Simulation summary

formula; symmetry; method; calculated band gap [eV]
IrKO₆Pb₂; Pnnm, orthorhombic; r2SCAN; 0.00